Calculated properties

Compound & Symmetry & System & Functional & Remark & CBM depth below vacuum [eV] \\
\hline
orthorhombic Al₁₀Ge₂O₁₉ & Cmc2₁ & (010) facet, terminated by AlO₂ over Al, from the bulk band edges & hybrid DFT (HSE06) & - & 4.52 \\
orthorhombic AgMnSnS₄ & Imma & (011) facet, terminated by Ag over 3 S, from the bulk band edges & DFT (r2SCAN) & - & 6.04 \\
tetragonal TbBi₂O₄Br & P4/mmm & (114) facet, terminated by BiO₂ over TbBr, from the bulk band edges & DFT (r2SCAN) & 4f levels left out & 3.90 \\
Ba3CoNb2O9 & P-3m1 & (01-12) surface, ending in half a plane of O over BaNbO, from the bulk band edges & hybrid DFT (HSE06) & - & 2.22 \\